First-principles data

HfBa2O4 in I4/mmm by r2SCAN meta-GGA → shear modulus 62 GPa, Young's modulus 159 GPa
VLi2Cl6 in P-31m by r2SCAN meta-GGA → density 2.58 g/cm³, energy above competing phases 76 meV/atom, cohesive energy 3.36 eV/atom
SmLiO2 in Pnma by DFT (PBE) → formation energy -2.82 eV/atom
Mn2BiSb in P-6m2 by r2SCAN meta-GGA → volume 23.0 Å³/atom
CdCS3 in R-3c by DFT (PBE) → mean electron effective mass 0.51 m_e
Sn2GeSe6 in R-3, freestanding sheet, thickness 1 layer by PBE+D3(BJ) → cleavage energy 0.37 J/m2
Lu2NH2 in P-3m1 by r2SCAN meta-GGA → formation energy -1.27 eV/atom
AlInPd2 in P4/mmm by r2SCAN meta-GGA → share of sunlight that a flat surface absorbs 32 %, plasmonic quality −ε1/ε2 at 633 nm 0.25, reflectance at 633 nm 50 %, transmittance of daylight through a film 10 nm thick 38 %
Al2CuAgS4 in I-4 by r2SCANh → calculated least direct gap 2.95 eV, density 3.71 g/cm³
Ba2Al2I in P63/mmc by r2SCAN+rVV10 → volume 36.0 Å³/atom
antifluorite Li2S in Fm-3m by DFT (PBE) → Poisson's ratio (Hill average) 0.180, longitudinal speed of sound in a polycrystal 7.181 km/s, transverse speed of sound in a polycrystal 4.486 km/s, elastic Debye temperature 590.4 K
InPt2La2 in P4/mbm by r2SCAN meta-GGA → bulk modulus 88 GPa
Sr2ThO4 in I4/mmm by r2SCAN+rVV10 → net magnetic moment 0.00 μB/atom
TiO2 in Fd-3m, (001) in-plane biaxial strain of +2.25%, no out-of-plane cell relaxation by DFT-LDA → static dielectric constant 7.8; vs experiment: unstrained TiO2 (rutile, P42/mnm): static permittivity = 96 (293 K, 1 kHz to 100 MHz)
NaP2N3F2 in Cm by HSE06 hybrid DFT → net magnetic moment 0.00 μB/atom
LaBN2 in R-3m by r2SCAN meta-GGA → energy above competing phases 91 meV/atom
LuAgCu4S4 in Pc by HSE06 hybrid DFT → calculated band gap 2.10 eV
LiFeN in Pmma by r2SCAN meta-GGA → density 3.91 g/cm³, energy above competing phases 209 meV/atom, cohesive energy 3.88 eV/atom, states at Fermi level 0.39 per eV per atom
InTeI in P3m1 by r2SCAN with spin-orbit coupling → spin splitting at the valence edge in r2SCAN 0.000 meV, Rashba coefficient of the valence edge in r2SCAN 0.01 eV Å, spin splitting at the conduction edge in r2SCAN 51 meV, Rashba coefficient of the conduction edge in r2SCAN 1.15 eV Å, share of the conduction edge's spins on one axis in r2SCAN 50 %
BiIBrCl in Pnma by r2SCAN+D4 → density-of-states mass of the electrons 2.30 mₑ, electrons' least distance to the next band, among the states near their edge 0.00 eV, electron mass in the lightest direction 0.25 mₑ, electron mass in the heaviest direction 4.99 mₑ, electrons' distance to the next band at their edge 0.01 eV, density-of-states mass of the holes 4.37 mₑ
FeLa3O5 in Pmmm by r2SCAN+U → density 5.84 g/cm³, energy above competing phases 234 meV/atom
GeCoSi in F-43m by r2SCAN meta-GGA → density of states within about 0.2 eV of the Fermi level 0.375 states/eV per atom, mean Fermi velocity 7.245 10⁵ m/s
Au2Cs4O in I-42m by r2SCAN+rVV10 → volume 37.9 Å³/atom
hexagonal WC, pressure: 2.5 GPa by DFT (PBEsol) → lowest optical phonon at the zone centre (negative if imaginary) 599.4 cm⁻¹, resistivity from phonons at 300 K (in the basal plane) 10.74 μΩ cm, resistivity from phonons at 300 K (along c) 10.89 μΩ cm, electron-phonon coupling constant λ 0.154, electrons' mean free path at 300 K 25.66 nm; vs experiment: WC (P-6m2) at ambient pressure: resistivity = 19.2 μΩ cm (printed as conductivity); WC (WC type, P-6m2) at ambient pressure: resistivity = 19.2 μΩ cm